First-principles data

According to WC, cubic SrO (strontia) (No. 221) (remark: doubtful: it includes the strain energy of another functional's geometry) has an energy difference ΔE vs. the rock salt (B1) structure of 371.6 meV/atom.
At the r2SCAN level, the (001) facet of monoclinic Na2IrTaO6 (No. 14) shows a work function φ of 4.05 eV.
At the LDA level, rhombohedral Mg5SSe3Te (No. 160) shows a CBM effective mass of 0.18 m_0.
At the r²SCAN+U level, monoclinic Mg5NiO6 (No. 12) (at 600 K) shows a phonon thermal conductivity in the a direction inside one 100 nm grain of 8.6 W m⁻¹ K⁻¹, an intragranular κ_lat along the b axis (grain size 100 nm) of 7.9 W m⁻¹ K⁻¹ and a lattice thermal conductivity along the c axis within a single 100 nm grain of 8.4 W m⁻¹ K⁻¹.
At the r2SCAN level, tetragonal Rh2ZrSn (No. 139) shows a mean Bader effective charge QB of Rh of -0.95 e, a mean Bader effective charge QB of Zr of 1.66 e and a mean Bader effective charge QB of Sn of 0.24 e.
At the r²SCAN+U level, BiMnO3 (P21/c) shows a valence-band effective DOS at 300 K of 6.2e+19 per cm³, a VB1–VB2 splitting in the spin channel of the VBM of 0.00 eV and an energy distance to the opposite-spin VBM of 1.27 eV.
According to r²SCAN+rVV10, monoclinic C12H17ClFNO (No. 4) has an unsigned quadrupole coupling constant (QCC) of N of 0.963 MHz, a highest zero-field quadrupole resonance frequency of the N nuclei of 0.947 MHz, a Vzz(Cl) of 4.10 ×10²¹ V/m², an electric field gradient asymmetry η at the chlorine nucleus of 0.34, an unsigned quadrupole coupling constant (QCC) of Cl of 8.10 MHz and a highest zero-field quadrupole resonance frequency of the Cl nuclei of 4.13 MHz.
According to r2SCAN, Cs2AuCuTe2 (C2/m) has a calculated band gap of 1.70 eV.
At the r²SCAN+rVV10 level, ZnC6O8N2·2H2O (C2/c) shows an incompressibility of 24 GPa.
According to HSE06, tetragonal MnCuCo4Sn2 (No. 123) (1 + 1 superlattice) (remark: doubtful: it relaxed to a cell whose proportions differ from the given one's by over 8%) has a magnetization M of 1.40 μB/atom.
According to r²SCAN+rVV10, cubic LaAlO3(110) on top of MgF2(110) has an interfacial work of separation of 1.26 J/m^2, a closest atomic contact across the interface of 1.83 Å and an interface dipole potential of -0.84 eV.
According to r2SCAN, tetragonal Ca2Pt3AgSi4 (No. 115) has a reflectivity (450 nm) of 47 %, a reflectivity (550 nm) of 59 %, a reflectivity (633 nm) of 66 % and a reflectivity (650 nm) of 67 %.
According to r2SCAN, SrMg5Si3 (Cmcm) has an onset of interband transitions of 0.88 eV, a total solar absorptance of an opaque surface of 50 %, a light transmittance τv of a 10 nm layer of 14 %, a width of the hyperbolic frequency range of 0.00 eV and an interband ε2 averaged over 800–2500 nm of 3.4.
At the r²SCAN+rVV10 level, Mo2TeSe3 (P3m1) shows an average on-site force constant of Mo of 322 N/m, an average on-site force constant of Te of 180 N/m and an average on-site force constant of Se of 181 N/m.
According to r²SCAN+rVV10, orthorhombic BaLa4Sb5 (No. 71) has a reflectivity (450 nm) of 34 %, a reflectivity (550 nm) of 29 %, a reflectivity (633 nm) of 30 % and a reflectivity (650 nm) of 30 %.
At the r²SCAN+rVV10 level, rock-salt terbium bismuthide (remark: metallic, and in good metals electrons carry most of the heat) shows a ratio of bulk modulus to shear modulus of 1.62, a speed of sound (longitudinal) of 3.39 km/s, a shear wave velocity of 1.97 km/s, an average elastic wave velocity vm of 2.19 km/s, a θD of 207 K and a minimum lattice thermal conductivity of 0.41 W m⁻¹ K⁻¹.